First-principles data

compound & symmetry & system & method & result & expt. \\
\hline
LiCuO & I4/mmm & - & HSE06 & calculated energy band gap 2.42 eV & - \\
AgCrNaO4 & I-4 & - & PBE & heat of formation -1.51 eV/atom & - \\
Ba2Se3Sn2Te & Pc & - & HSE06+D3 & heat of formation -1.39 eV/atom & - \\
monoclinic chromium(III) chloride & - & - & r²SCAN+rVV10 & heat of formation -1.59 eV/atom & formation enthalpy = -136.2 kcal/mol (violet form) \\
CLuNTa & P4/nmm & - & r²SCAN+rVV10 & mass density 13.26 g/cm³; decomposition energy ΔE_d (compound minus competing phases) 51 meV per atom; E_coh per atom 7.75 eV/atom; D(E_F) 0.14 per eV per atom & - \\
SnGeO4 & I-4m2 & -4.5% biaxial strain in the (100) plane & PBE & calculated energy band gap 1.73 eV & - \\
As6AuBiP8 & Pnma & - & r2SCAN & atomic volume 24.2 A^3/atom & - \\
L12 Ni3Ge & Pm-3m & - & LDA & Fermi-surface average of v_F 1.635 10⁵ m/s & - \\